First-principles data

A15 niobium was studied in MS-B86bl, where its volume of the conventional unit cell equals 146.3 Å³, its number of atoms in the cell equals 8 and its volume per atom equals 18.29 Å³.
Within DFT (r2SCAN), Na2NbS3 (space group P-1) is found to have a cell volume (12 atoms) of 237.5 Å³.
Within DFT (r2SCAN), cubic InLiMg2 (space group Fm-3m, No. 225) is found to have a volume of the conventional unit cell of 328.6 Å³ and a number of atoms in the cell of 16.
orthorhombic CdO4Zn3 (space group Amm2, No. 38) was studied in WC, where its conventional cell volume equals 214.4 Å³, its number of formula units Z equals 2 and its volume per atom equals 13.40 Å³.